First-principles data

crystal, symmetry, case, method, remark, Seebeck coefficient at 300 K (doping 1e+18 per cm³) [μV/K], Seebeck coefficient at 300 K (doping 1e+19 per cm³) [μV/K], Seebeck coefficient at 300 K (doping 1e+20 per cm³) [μV/K], Seebeck coefficient at 300 K (doping 1e+21 per cm³) [μV/K]
Bi2MgPtO6, #14, electron carriers, HSE06 + SOC, -, -536, -341, -166, -55
ThTe3, #11, p-type conduction, r2SCAN + SOC, "The undoped crystal's own electrons and holes change the coefficient by 10 μV/K or more up to 10¹⁹ per cm³ at 600 K and up to 10²⁰ at 900 K, and the second set's often at heavier doping and lower temperature too. Those values, of which some even have their sign reversed, hang on the gap, and on giving electrons and holes the same relaxation time. r2SCAN usually makes a gap too narrow", 517, 322, 148, 59